## Sn2CuAu in No. 164
PET-OMAD-S (machine-learned potential) results
volume of the unit cell: 81.11 Å³
number of formula units Z: 1

## MgScPt in I4mm
HSE06 results
conventional cell volume: 111.9 Å³
number of atoms in the cell: 6
volume per atom: 18.65 Å³

## Al9MoNbTaTi4 in No. 47
LDA results
unit cell volume: 245.4 Å³
number of atoms in the cell: 16

## SiGeO4 in No. 82
SevenNet-l3i5 (machine-learned potential) results
cell volume: 192.6 Å³
number of formula units Z: 2

## Ti2SnBaO6 in No. 99
GGA-PBE results
volume of the unit cell: 138.5 Å³
number of atoms in the cell: 10

## dichromium nitride in No. 162
LAK results
unit cell volume: 97.74 Å³
number of formula units Z: 3

## ZnHg2SnTe4 in No. 115
HISS+SOC results
conventional cell volume (8 atoms): 282.0 Å³

## AlCu2Ru in No. 216
GGA-PBE results
unit cell volume (16 atoms): 207.2 Å³

## Ti6SeO5 in P-62m
r²SCAN results
cell volume (12 atoms): 130.6 Å³
volume per atom: 10.88 Å³

## Cr5Y3O12 in No. 230
SevenNet-0 (machine-learned potential) results
volume of the unit cell (Z = 8): 1949 Å³

## CdB2PbO6 in No. 148
SevenNet-0 (machine-learned potential) results
unit-cell volume (hexagonal axes, Z = 3): 354.3 Å³

## Pt3W in No. 194
r2SCAN+rVV10 results
unit-cell volume: 121.0 Å³
number of atoms in the cell: 8
volume per atom: 15.13 Å³